Simulation summary

Task: estimate the DFT (r2SCAN) result for Tl₂HgSr (space group Cmcm).
Answer: net magnetic moment 0.00 μB per formula unit

Task: estimate the DFT (r2SCAN) result for RbH (space group P6₃/mmc).
Answer: total magnetic moment 0.00 μB per formula unit